Computed values

r2SCAN predicts that tetragonal AsGeMo (space group P4/nmm) has a volume of the conventional unit cell of 97.46 Å³ and a number of atoms in the cell of 6.
HSE06+D3 gives monoclinic CCl3F3Si (space group C2/m) a conventional cell volume (32 atoms) of 703.4 Å³.